Simulation summary

BaWN3 (P1, No. 1) was studied in DFT-r2SCAN, where its convex hull distance ΔE_hull equals 85 meV per atom, its cohesive energy E_c equals 5.62 eV atom⁻¹, its calculated density equals 6.28 g/cc and its heat of formation with spin-orbit effects included equals -0.734 eV atom⁻¹. Cu2Co3O8 (P-1, No. 2) was studied in r²SCAN+U (remark: One compound that might be among its lowest competing phases, Cu5Co19O32 (structure by analogy, space group R3m, with 56 atoms in its primitive cell), went uncalculated, so the energy above the hull may be too low), where its convex hull distance ΔE_hull equals 79 meV per atom. Within DFT-r2SCAN, BaSc2(SeO3)4 (P-1, No. 2) is found to have a convex hull distance ΔE_hull of 0.0 meV per atom, a cohesive energy E_c of 4.85 eV atom⁻¹ and a calculated density of 4.05 g/cc. CoFeF5 (Immm, No. 71) was studied in r²SCAN+U, where its convex hull distance ΔE_hull equals 76 meV per atom and its calculated density equals 3.82 g/cc. Within r²SCAN+U, Ba2MnTaO6 (Pnma, No. 62) is found to have a convex hull distance ΔE_hull of 3 meV per atom, a calculated density of 7.49 g/cc and a heat of formation with spin-orbit effects included of -3.073 eV atom⁻¹. RbMnNpO6 (P312, No. 149) was studied in r²SCAN+U, where its convex hull distance ΔE_hull equals 125 meV per atom and its calculated density equals 5.23 g/cc. Cs2RbAgF6 (Fm-3m) was studied in DFT-r2SCAN, where its convex hull distance ΔE_hull equals 0.0 meV per atom, its cohesive energy E_c equals 3.37 eV atom⁻¹ and its calculated density equals 4.57 g/cc. ZrGeO4 (I4_1/amd, No. 141) was studied in DFT-r2SCAN, where its convex hull distance ΔE_hull equals 20 meV per atom, its cohesive energy E_c equals 6.27 eV atom⁻¹ and its calculated density equals 5.35 g/cc. Within DFT-r2SCAN, NaTlZrF6 (P-31c, No. 163) is found to have a convex hull distance ΔE_hull of 42 meV per atom, a cohesive energy E_c of 4.93 eV atom⁻¹, a calculated density of 4.24 g/cc and a heat of formation with spin-orbit effects included of -3.337 eV atom⁻¹. Within DFT-r2SCAN, Li3IrH4 (Cmcm, No. 63) is found to have a convex hull distance ΔE_hull of 10 meV per atom, a cohesive energy E_c of 3.13 eV atom⁻¹, a calculated density of 4.89 g/cc and a heat of formation with spin-orbit effects included of -0.473 eV atom⁻¹. NaLiPu2S4 (Cmcm, No. 63) was studied in DFT-r2SCAN, where its convex hull distance ΔE_hull equals 56 meV per atom, its cohesive energy E_c equals 4.50 eV atom⁻¹, its calculated density equals 5.65 g/cc and its heat of formation with spin-orbit effects included equals -1.857 eV atom⁻¹. CeAg3Cl7 (Cm, No. 8) was studied in r²SCAN+rVV10, where its convex hull distance ΔE_hull equals 61 meV per atom, its cohesive energy E_c equals 3.46 eV atom⁻¹ and its calculated density equals 4.11 g/cc. C16H24Br4N2Zn (P1) was studied in r²SCAN+rVV10, where its convex hull distance ΔE_hull equals 84 meV per atom, its cohesive energy E_c equals 4.43 eV atom⁻¹ and its calculated density equals 2.04 g/cc. Cs2TlLaBr6 (P21/c) was studied in r²SCAN+rVV10, where its convex hull distance ΔE_hull equals 40 meV per atom, its cohesive energy E_c equals 3.63 eV atom⁻¹, its calculated density equals 4.42 g/cc and its heat of formation with spin-orbit effects included equals -1.908 eV atom⁻¹. TaOSCl7 (Pnma, No. 62) was studied in r²SCAN+rVV10, where its convex hull distance ΔE_hull equals 0.0 meV per atom, its cohesive energy E_c equals 3.63 eV atom⁻¹, its calculated density equals 3.12 g/cc and its heat of formation with spin-orbit effects included equals -1.281 eV atom⁻¹. Within r²SCAN+rVV10, Cs2PoI6 (Fm-3m, No. 225) is found to have a convex hull distance ΔE_hull of 0.0 meV per atom, a cohesive energy E_c of 2.43 eV atom⁻¹, a calculated density of 5.02 g/cc and a heat of formation with spin-orbit effects included of -0.963 eV atom⁻¹. Fr2NiF5 (P4/mmm, No. 123) was studied in r²SCAN+U, where its convex hull distance ΔE_hull equals 0.0 meV per atom, its calculated density equals 5.60 g/cc and its heat of formation with spin-orbit effects included equals -2.516 eV atom⁻¹. C18H12CoN2S2 (P2_1/c, No. 14) was studied in r²SCAN+rVV10, where its convex hull distance ΔE_hull equals 190 meV per atom, its cohesive energy E_c equals 5.35 eV atom⁻¹ and its calculated density equals 1.85 g/cc. MnAu2Cl8 (C2/c, No. 15) was studied in r²SCAN+U+rVV10, where its convex hull distance ΔE_hull equals 0.0 meV per atom, its calculated density equals 4.37 g/cc and its heat of formation with spin-orbit effects included equals -0.747 eV atom⁻¹. Within DFT-r2SCAN, Ca3Th2ZrP6 (C2/m) is found to have a convex hull distance ΔE_hull of 25 meV per atom, a cohesive energy E_c of 5.24 eV atom⁻¹, a calculated density of 4.91 g/cc and a heat of formation with spin-orbit effects included of -1.559 eV atom⁻¹. Within r²SCAN+rVV10, K2HgGeTe4 (I-42m, No. 121) is found to have a convex hull distance ΔE_hull of 0.0 meV per atom, a cohesive energy E_c of 2.72 eV atom⁻¹, a calculated density of 5.47 g/cc and a heat of formation with spin-orbit effects included of -0.635 eV atom⁻¹. Li2PbSnSeS3 (Cm, No. 8) was studied in DFT-r2SCAN, where its convex hull distance ΔE_hull equals 34 meV per atom, its cohesive energy E_c equals 3.50 eV atom⁻¹, its calculated density equals 4.56 g/cc and its heat of formation with spin-orbit effects included equals -0.892 eV atom⁻¹. Within DFT-r2SCAN, Ca2BiO4 (Fd-3m, No. 227) is found to have a convex hull distance ΔE_hull of 77 meV per atom, a cohesive energy E_c of 4.84 eV atom⁻¹, a calculated density of 5.38 g/cc and a heat of formation with spin-orbit effects included of -2.229 eV atom⁻¹. Cs2NpBr8 (C2/m, No. 12) was studied in r²SCAN+rVV10, where its convex hull distance ΔE_hull equals 100 meV per atom, its cohesive energy E_c equals 3.15 eV atom⁻¹, its calculated density equals 3.97 g/cc and its heat of formation with spin-orbit effects included equals -1.484 eV atom⁻¹. Ba5SrS6 (C2/m, No. 12) was studied in r²SCAN+rVV10, where its convex hull distance ΔE_hull equals 10 meV per atom, its cohesive energy E_c equals 5.07 eV atom⁻¹ and its calculated density equals 4.22 g/cc. Within r²SCAN+rVV10, Pd2Se3 (Pmmn) is found to have a convex hull distance ΔE_hull of 35 meV per atom, a cohesive energy E_c of 3.71 eV atom⁻¹ and a calculated density of 6.31 g/cc. Within r²SCAN+rVV10, C14H10O8 (C2/c, No. 15) is found to have a convex hull distance ΔE_hull of 248 meV per atom, a cohesive energy E_c of 5.26 eV atom⁻¹ and a calculated density of 1.64 g/cc. Measurements on Tb3In5S12 (P21/m) find a density of 5.4 g/cm³ (monoclinic). Within DFT-r2SCAN, Tb3In5S12 (P2_1/m, No. 11) (remark: 4f levels left out) is found to have a convex hull distance ΔE_hull of 6 meV per atom and a calculated density of 5.26 g/cc. CsAsIF3 (C2/m, No. 12) was studied in DFT-r2SCAN, where its convex hull distance ΔE_hull equals 0.0 meV per atom, its cohesive energy E_c equals 3.40 eV atom⁻¹, its calculated density equals 4.06 g/cc and its heat of formation with spin-orbit effects included equals -2.151 eV atom⁻¹. Au2SnS3 (Cmc21) was studied in r²SCAN+rVV10, where its convex hull distance ΔE_hull equals 94 meV per atom, its cohesive energy E_c equals 3.58 eV atom⁻¹, its calculated density equals 6.77 g/cc and its heat of formation with spin-orbit effects included equals -0.178 eV atom⁻¹. FrK5F6 (C2/m, No. 12) was studied in DFT-r2SCAN, where its convex hull distance ΔE_hull equals 28 meV per atom, its calculated density equals 3.58 g/cc and its heat of formation with spin-orbit effects included equals -2.874 eV atom⁻¹. Within r²SCAN+rVV10, ZnInGaTe2S2 (C2, No. 5) is found to have a convex hull distance ΔE_hull of 62 meV per atom, a cohesive energy E_c of 3.27 eV atom⁻¹, a calculated density of 4.98 g/cc and a heat of formation with spin-orbit effects included of -0.617 eV atom⁻¹.